DFT results

La2Rh3PdIn2 (space group P3m1)
functional: r2SCAN
shear modulus: 27.9 GPa
Young's modulus E: 74.8 GPa
ν: 0.34
crystal density: 9.00 g/cc
bulk modulus −V(∂P/∂V): 77.7 GPa
Ranganathan–Ostoja-Starzewski anisotropy index: 0.10

Ta2FeRh9 (space group P4/mmm, tetragonal)
functional: r2SCAN
shear modulus: 149 GPa
Young's modulus E: 378 GPa
ν: 0.27
crystal density: 13.2 g/cc
bulk modulus −V(∂P/∂V): 269 GPa
Ranganathan–Ostoja-Starzewski anisotropy index: 0.39

barium orthotellurate (space group R-3, rhombohedral)
functional: r2SCAN
shear modulus: 22.4 GPa
Young's modulus E: 62.5 GPa
ν: 0.39
crystal density: 6.18 g/cc
bulk modulus −V(∂P/∂V): 96.7 GPa
Ranganathan–Ostoja-Starzewski anisotropy index: 6.4

La5Sb4S (space group R-3m, rhombohedral)
functional: r2SCAN
shear modulus: 34 GPa
Young's modulus E: 86 GPa

Pd3PtAl4 (space group I4/mmm, tetragonal)
functional: r2SCAN
shear modulus: 57 GPa
Young's modulus E: 154 GPa

ordered CaPd2Ge1.5Si0.5 (space group P-4m2, tetragonal)
functional: r2SCAN
shear modulus: 28.2 GPa
Young's modulus E: 77.3 GPa
ν: 0.37
crystal density: 6.78 g/cc
bulk modulus −V(∂P/∂V): 99.3 GPa
Ranganathan–Ostoja-Starzewski anisotropy index: 0.93

MgV2O4 (space group C2/c, monoclinic)
functional: r2SCAN+U
shear modulus: 73.5 GPa
Young's modulus E: 195 GPa
ν: 0.33
crystal density: 4.25 g/cc
bulk modulus −V(∂P/∂V): 186 GPa
Ranganathan–Ostoja-Starzewski anisotropy index: 0.53
measured: MgV2O4 (spinel, Fd-3m): density = 4.246 g/cm³ (X-ray density)

BaLa4Cu4FeO13 (space group P4/m, tetragonal)
functional: r2SCAN+rVV10
shear modulus: 71 GPa
Young's modulus E: 184 GPa